compound, symmetry, case, theory, remark, result
indium gallium zinc oxide, P2/m, "nearest-neighbor Al_Zn–N_O pair, ordered alloy", PBE0, -, binding energy (positive if they attract) (Al_Zn(+1) + N_O(0) → Al_Zn–N_O(+1)) -0.02 eV; binding energy (positive if they attract) (Al_Zn(+1) + N_O(-1) → Al_Zn–N_O(0)) 0.77 eV
HfZrO4, Pc, "Sc on Hf's site next to Y on Hf's site, an ordered alloy", HSE, the host may rearrange around Sc_Hf–Y_Hf(+2); the host may rearrange around Sc_Hf(+1); the host may rearrange around Y_Hf(+1), binding energy (positive if they attract) (Fermi level at the host's own trapped hole's level) 0.63 eV
hafnon (hafnium(IV) silicate), -, nearest-neighbor La_Hf–P_Si pair, PBE0, La_Hf–P_Si(-4) has rearranged away from the named sites; some electrons of La_Hf–P_Si(-4) may be the host's own; La_Hf–P_Si(-4) may not be converged; some electrons of P_Si(-3) may be the host's own, binding energy (positive if they attract) (La_Hf(-1) + P_Si(-3) → La_Hf–P_Si(-4)) -0.50 eV
zinc-blende aluminium arsenide, -, nearest-neighbor v_Al–v_As pair, r²SCAN, v_Al can rearrange into a lower defect, binding energy (positive if they attract) (v_Al(0) + v_As(+2) → v_Al–v_As(+2)) 2.10 eV; binding energy (positive if they attract) (v_Al(0) + v_As(+1) → v_Al–v_As(+1)) 2.04 eV; binding energy (positive if they attract) (v_Al(-1) + v_As(+1) → v_Al–v_As(0)) 2.22 eV; binding energy (positive if they attract) (v_Al(-3) + v_As(+1) → v_Al–v_As(-2)) 2.41 eV
m-zirconium oxide, -, nearest-neighbor Al_Zr–Mg_Zr pair, HSE, the host may rearrange around Al_Zr–Mg_Zr(0), binding energy (positive if they attract) (Al_Zr(0) + Mg_Zr(0) → Al_Zr–Mg_Zr(0)) 1.18 eV
diamond cubic elemental silicon, Fd-3m, nearest-neighbor N_Si–Zn_Si pair, HSE, -, binding energy (positive if they attract) (N_Si(+1) + Zn_Si(-1) → N_Si–Zn_Si(0)) 1.88 eV; binding energy (positive if they attract) (N_Si(0) + Zn_Si(-1) → N_Si–Zn_Si(-1)) 2.09 eV
wurtzite GaN, P63mc, C on Ga's site next to C on N's site, HSE, the host may rearrange around C_Ga–C_N(+3), binding energy (positive if they attract) (C_Ga(+2) + C_N(+1) → C_Ga–C_N(+3)) 2.39 eV
rhombohedral perovskite lanthanum aluminum oxide, -, nearest-neighbor Hf_Al–v_La pair, HSE, the host may rearrange around Hf_Al–v_La(0), binding energy (positive if they attract) (Hf_Al(+1) + v_La(-1) → Hf_Al–v_La(0)) 0.68 eV
monoclinic hafnium dioxide, P2_1/c, nearest-neighbor S_O–Ti_Hf pair, HSE, S_O–Ti_Hf(+6) may not be converged; the host may rearrange around S_O–Ti_Hf(+6); the host may rearrange around S_O(+6); S_O(+6) may not be converged, binding energy (positive if they attract) (S_O(+6) + Ti_Hf(0) → S_O–Ti_Hf(+6)) 1.14 eV
alpha-quartz germanium oxide, -, nearest-neighbor N_O–Si_Ge pair, HSE, -, binding energy (positive if they attract) (N_O(+1) + Si_Ge(0) → N_O–Si_Ge(+1)) -0.13 eV; binding energy (positive if they attract) (N_O(0) + Si_Ge(0) → N_O–Si_Ge(0)) -0.29 eV; binding energy (positive if they attract) (N_O(-1) + Si_Ge(0) → N_O–Si_Ge(-1)) -0.41 eV
carbon, Fd-3m, nearest-neighbor Al_C–S_C pair, HSE, -, binding energy (positive if they attract) (Al_C(-1) + S_C(+2) → Al_C–S_C(+1)) 2.57 eV; binding energy (positive if they attract) (Al_C(-1) + S_C(+1) → Al_C–S_C(0)) 1.08 eV; binding energy (positive if they attract) (Al_C(-1) + S_C(0) → Al_C–S_C(-1)) 0.37 eV
dicopper oxide, Pn-3m, nearest-neighbor Cl_O–N_O pair, HSE, Cl_O–N_O can rearrange into a lower defect, binding energy (positive if they attract) (Cl_O(+1) + N_O(0) → Cl_O–N_O(+1)) 0.55 eV; binding energy (positive if they attract) (Cl_O(+1) + N_O(-1) → Cl_O–N_O(0)) 1.05 eV
4H-carborundum, -, nearest-neighbor Al_Si–P_Si pair, HSE, -, binding energy (positive if they attract) (Al_Si(-1) + P_Si(+1) → Al_Si–P_Si(0)) 0.50 eV
diamond-cubic germanium, -, nearest-neighbor H_i–O_i pair, r²SCAN, -, binding energy (positive if they attract) (H_i(+1) + O_i(0) → H_i–O_i(+1)) 0.89 eV
zinc-blende cadmium(II) telluride, F-43m, nearest-neighbor In_Cd–P_Te pair, HSE, the host may rearrange around P_Te(+1), binding energy (positive if they attract) (Fermi level at the valence band's top) 0.31 eV
monoclinic gallia, -, nearest-neighbor Ge_Ga–Hf_Ga pair, r²SCAN, -, binding energy (positive if they attract) (Ge_Ga(+1) + Hf_Ga(+1) → Ge_Ga–Hf_Ga(+2)) -0.32 eV
cubic gallium monophosphide, -, nearest-neighbor S_P–Te_P pair, r²SCAN, -, binding energy (positive if they attract) (S_P(+1) + Te_P(+1) → S_P–Te_P(+2)) -0.32 eV
theta-aluminium oxide, C2/m, nearest-neighbor F_O–N_O pair, HSE, -, binding energy (positive if they attract) (F_O(+1) + N_O(+1) → F_O–N_O(+2)) -0.48 eV; binding energy (positive if they attract) (F_O(+1) + N_O(0) → F_O–N_O(+1)) 0.06 eV; binding energy (positive if they attract) (F_O(+1) + N_O(-1) → F_O–N_O(0)) 0.88 eV; binding energy (positive if they attract) (F_O(-1) + N_O(-1) → F_O–N_O(-2)) 0.11 eV
zirconium(IV) silicate, I4_1/amd, nearest-neighbor F_O–P_Si pair, HSE, the host may rearrange around F_O(-1), binding energy (positive if they attract) (F_O(-1) + P_Si(+1) → F_O–P_Si(0)) 1.96 eV
wurtzite aluminium nitride, P6_3mc, nearest-neighbor O_N–O_N pair, r²SCAN, -, binding energy (positive if they attract) (O_N(+1) + O_N(+1) → O_N–O_N(+2)) -0.57 eV; binding energy (positive if they attract) (O_N(-1) + O_N(+1) → O_N–O_N(0)) 1.18 eV; binding energy (positive if they attract) (O_N(-1) + O_N(-1) → O_N–O_N(-2)) 0.60 eV
wurtzite zinc monoxide, -, nearest-neighbor S_O–v_O pair, r²SCAN, -, binding energy (positive if they attract) (S_O(0) + v_O(+2) → S_O–v_O(+2)) 0.13 eV; binding energy (positive if they attract) (S_O(0) + v_O(0) → S_O–v_O(0)) 0.10 eV
quartz (silicon(IV) oxide), P3_221, nearest-neighbor C_O–F_i pair, HSE, C_O–F_i(-3) can rearrange into a lower defect; C_O–F_i(-3) may not be converged; C_O–F_i can rearrange into a lower defect; F_i can rearrange into a lower defect, binding energy (positive if they attract) (C_O(-2) + F_i(-1) → C_O–F_i(-3)) -0.83 eV
2H-tungsten(IV) selenide, -, nearest-neighbor N_Se–P_Se pair, HSE, -, binding energy (positive if they attract) (N_Se(0) + P_Se(0) → N_Se–P_Se(0)) 0.22 eV; binding energy (positive if they attract) (N_Se(0) + P_Se(-1) → N_Se–P_Se(-1)) -0.01 eV
h-boron nitride, -, nearest-neighbor Be_B–Mg_B pair, HSE, Be_B–Mg_B(-2) has rearranged away from the named sites, binding energy (positive if they attract) (Be_B(-1) + Mg_B(-1) → Be_B–Mg_B(-2)) 0.03 eV
bixbyite indium sesquioxide, Ia-3, nearest-neighbor Si_In–Zn_In pair, r²SCAN, the host may rearrange around Si_In–Zn_In(+2); the host may rearrange around Zn_In(+1), binding energy (positive if they attract) (Si_In(+1) + Zn_In(+1) → Si_In–Zn_In(+2)) 0.12 eV
zinc-blende gallium(III) antimonide, F-43m, nearest-neighbor Te_Sb–Te_Sb pair, HSE, -, binding energy (positive if they attract) (Te_Sb(+1) + Te_Sb(+1) → Te_Sb–Te_Sb(+2)) -0.22 eV
CaF2, Fm-3m, vacancy of Ca next to a vacancy of F, HSE, the host may rearrange around v_Ca–v_F(+2); a lower state of v_Ca–v_F(+2) may be missing; the host may rearrange around v_Ca(+1); a lower state of v_Ca(+1) may be missing, binding energy (positive if they attract) (v_Ca(+1) + v_F(+1) → v_Ca–v_F(+2)) -0.01 eV
β-trisilicon tetranitride, P6_3/m, nearest-neighbor Si_N–Ti_Si pair, r²SCAN, some electrons of Si_N–Ti_Si(-3) may be the host's own, binding energy (positive if they attract) (Si_N(-1) + Ti_Si(-2) → Si_N–Ti_Si(-3)) -0.10 eV